tin ditelluride (space group R-3m) by SCAN+rVV10 (remark: doubtful: it relaxed to a cell whose proportions differ from the given one's by over 8%) → calculated VBM–CBM gap 0.00 eV
AcMgH5 (space group Cmcm) by DFT-HSE06 → calculated VBM–CBM gap 2.71 eV
ZrTaV4 (space group Pmma) by DFT-HSE06 → calculated VBM–CBM gap 0.00 eV
CsSmSe4 (space group P4/nbm) by DFT-HSE06 (remark: 4f levels left out) → calculated VBM–CBM gap 1.31 eV
ScHfZr4 (space group Immm) by DFT-r2SCAN → calculated VBM–CBM gap 0.00 eV
SrTcF6 (space group R-3m) by DFT-HSE06 → calculated VBM–CBM gap 4.31 eV
NdCo2B2 (space group P21/c) by DFT-r2SCAN (remark: 4f levels left out) → calculated VBM–CBM gap 0.00 eV
Cu2ZrTe2S (space group C2/m) by DFT-HSE06 → calculated VBM–CBM gap 0.80 eV